We ran r2SCAN+rVV10 on NH4HS2O7 [P2_1/c] and found that its ΔHf is -1.10 eV atom⁻¹.
We ran r2SCAN+rVV10 on Sc4GaC2Sb [P-6m2] and found that its ΔHf is -0.81 eV atom⁻¹.
We ran r2SCAN on K2OsO2Cl4 [I4/mmm] and found that its ΔHf is -1.48 eV atom⁻¹.
We ran HSE06 on ScPdCu4 [F-43m] and found that its ΔHf is -0.37 eV atom⁻¹.
We ran RPBE on pyrite FeS2 [Pa-3] and found that its ΔHf is -0.35 eV atom⁻¹. Experiment gives it a formation enthalpy of -178.2 kJ/mol.
We ran r2SCAN+rVV10 on NaInAl2Br8 [P-3m1] and found that its ΔHf is -1.23 eV atom⁻¹.
We ran r2SCAN on Ta3Mo3Al2C4 [P-3m1] and found that its ΔHf is -0.38 eV atom⁻¹.
When a random mixed crystal of Bi2S1.5Se1.5 [Pnma] is calculated with r2SCAN+rVV10, the ΔHf is -0.43 eV atom⁻¹.
When InOF [Pmmn] is calculated with r2SCAN+rVV10, the ΔHf is -2.29 eV atom⁻¹.
We ran r2SCAN on Y3Ru4Al12 [P6_3/mmc] and found that its ΔHf is -0.72 eV atom⁻¹.
When La3Sb2As [Immm] is calculated with r2SCAN+rVV10, the ΔHf is -1.60 eV atom⁻¹.
When Ca3Ag4Si3 [Cmcm] is calculated with r2SCAN, the ΔHf is -0.31 eV atom⁻¹.
When KSeBr3 [P2_1/m] is calculated with r2SCAN+rVV10, the ΔHf is -0.84 eV atom⁻¹.
We ran HSE06 on Ti3MoCo4 [R-3m] (remark: doubtful: it includes the strain energy of another functional's geometry) and found that its ΔHf is -0.39 eV atom⁻¹.
We ran r2SCAN on TiPd6Zn5 [P2/m] and found that its ΔHf is -0.59 eV atom⁻¹.
When CuSe [P4/nmm] (no spin) is calculated with r2SCAN+rVV10, the ΔHf is -0.12 eV atom⁻¹. When CuSe (α, P63/mmc) is measured, the formation enthalpy is -39.5 kJ/mol (298.15 K, direct synthesis calorimetry).
When LaRhIn2 [Cmcm] is calculated with r2SCAN+rVV10, the ΔHf is -0.77 eV atom⁻¹.
When RbLiReBr6 [P-31c] is calculated with r2SCAN+rVV10, the ΔHf is -1.05 eV atom⁻¹.
When Rb3Pm2TmTe6 [C2/m] is calculated with r2SCAN+rVV10, the ΔHf is -1.65 eV atom⁻¹.
We ran r2SCAN+rVV10 on USn4Se7 [Cm] and found that its ΔHf is -0.68 eV atom⁻¹.
We ran r2SCAN+U+rVV10 on Na5FeCl8 [Cmmm] and found that its ΔHf is -1.79 eV atom⁻¹.
When a random mixed crystal of CaxSr1−xSiO3 (x = 0.375) [P-1] is calculated with r2SCAN, the ΔHf is -3.25 eV atom⁻¹.
When AgZn2Ga [R3m] is calculated with RPA@r2SCAN, the ΔHf is -0.01 eV atom⁻¹.
We ran PBEsol on BaGaSnSb3 [P2_1/m] and found that its ΔHf is -0.34 eV atom⁻¹.
We ran HSE06 on TiCu2Al [P6_3/mmc] (remark: doubtful: it includes the strain energy of another functional's geometry) and found that its ΔHf is -0.22 eV atom⁻¹.
We ran r2SCAN+rVV10 on PaHSe2 [R3m] and found that its ΔHf is -1.30 eV atom⁻¹.
When Ba2PdPt3In4 [P-4m2] is calculated with r2SCAN, the ΔHf is -0.78 eV atom⁻¹.
We ran vdW-DF3-opt2 on MgInAlS4 [Imma] and found that its ΔHf is -1.06 eV atom⁻¹.
We ran r2SCAN on Zr4FePt [I422] and found that its ΔHf is -0.41 eV atom⁻¹.
We ran r2SCAN on ScHfNb2C4 [R-3m] and found that its ΔHf is -0.82 eV atom⁻¹.
We ran r2SCAN on Mg2AuGa [Fm-3m] and found that its ΔHf is -0.36 eV atom⁻¹.
We ran r2SCAN on BaCaF4 [Cmc2_1] and found that its ΔHf is -4.14 eV atom⁻¹.